First-principles data

With r²SCAN, we obtain for NaBe<sub>4</sub>SbO<sub>7</sub> (P6<sub>3</sub>mc) a largest Pockels coefficient of 1.10 pm/V, a largest n3r of 6.06 pm/V and a largest n3r over the permittivity along the field of 0.63 pm/V.